Task: estimate the r²SCAN+U result for monoclinic MoSrF5 (space group C2/c).
Answer: magnetization M 0.00 μB per atom

Q: What does r2SCAN meta-GGA give for tetragonal YGeO (space group P4/nmm)?
A: The calculated band gap is 0.00 eV.

Q: What does r2SCAN meta-GGA give for orthorhombic In2ZnSc2 (space group Amm2)?
A: The Vzz(Zn) is 3.87 ×10²¹ V/m², the ηQ(Zn) is 0.62, the magnitude of CQ(Zn) is 11.4 MHz and the highest zero-field quadrupole resonance frequency of the Zn nuclei is 3.22 MHz.

Task: estimate the r²SCAN+rVV10 result for the (221) surface of cubic InTh3 (space group Pm-3m).
Answer: surface energy per unit area 1.45 J/m^2

Task: estimate the r2SCAN meta-GGA result for interstitial Ru in amorphous HfSiO4 (mean over sites, Fermi level at the valence band's top, against hcp Ru) (remark: the same calculation in HSE06 failed its lab check; a learned potential made the glass).
Answer: defect formation energy E_f in the +3 charge state -1.97 eV, defect formation energy E_f in the +2 charge state -0.97 eV, defect formation energy E_f in the +1 charge state 1.23 eV and defect formation energy E_f in the 0 charge state 4.01 eV

Q: What does r2SCAN meta-GGA give for Ge2Si (space group P-3m1) (+1.5% biaxial strain in the (0001) plane)?
A: The relative change in the (0001) interplanar spacing is -0.489 %.

Task: estimate the rVV10 result for C3H20Cl2N2O5Pt (space group P-1) (at 2 GPa) (remark: doubtful: the cell isn't fully relaxed).
Answer: lowest optical phonon frequency at Γ (imaginary shown as negative) -127.8 cm-1

Q: What does HSE06@PBE give for tetragonal Hf2GaRbO6 (space group P4/mmm)?
A: The calculated minimum direct band gap is 3.485 eV.

Task: estimate the r²SCAN+rVV10 result for monoclinic Sn2Ba3P4 (space group P21/c).
Answer: stiffness coefficient c46 11.0 GPa

Task: estimate the TPSS result for tetragonal Al3PAs2 (space group I-4m2) ((001) in-plane biaxial strain of +1%).
Answer: calculated minimum direct band gap 1.905 eV

Task: estimate the r2SCAN meta-GGA result for monoclinic CaSrBa2O4 (space group P2/m) ([100]–[010] shear strain: +3.6%).
Answer: nearest-neighbor distance averaged over all atoms 2.557 Å, min. O–1NN distance 2.492 Å and largest O–ligand distance in the first coordination shell 2.749 Å

Q: What does r²SCAN+rVV10 give for tetragonal InRa3S4Cl (space group I4/mcm)?
A: The distance between the nearest indium and sulfur atoms is 2.45 Å, the distance between the nearest radium and sulfur atoms is 3.11 Å and the distance between the nearest radium and chlorine atoms is 3.24 Å.

Q: What does r2SCAN meta-GGA give for rhombohedral AlGaO2 (space group R-3m)?
A: The Ga 4s partial density of states at the Fermi level per eV per Ga atom is 0.023, the Ga 4p partial density of states at the Fermi level per eV per Ga atom is 0.005, the Al 3p partial density of states at the Fermi level per eV per Al atom is 0.002 and the O 2p partial density of states at the Fermi level per eV per O atom is 0.003.

Task: estimate the r2SCAN meta-GGA result for tetragonal RuSmGe (space group P4/nmm).
Answer: per-atom electron population of the occupied Sm(5d) states 2.1, centroid of the occupied Sm 5d PDOS (EF = 0) -2.17 eV, per-atom electron population of the occupied Ru(4d) states 7.4, centroid of the occupied Ru 4d PDOS (EF = 0) -2.28 eV, per-atom electron population of the occupied Ge(4s) states 1.3 and centroid of the occupied Ge 4s PDOS (EF = 0) -9.11 eV

Q: What does r2SCAN meta-GGA give for trigonal Au2Ag3Y4 (space group P-3m1)?
A: The volume is 22.8 A^3/atom.

Task: estimate the r²SCAN+rVV10 with HSE06 band edges result for P63/mmc Ti2GaN(0001) on Fm-3m Li2S(111) (remark: this method failed a lab check: a barrier's change between two metals on one substrate).
Answer: Schottky barrier height for electrons 0.85 eV and Schottky barrier height for holes 3.47 eV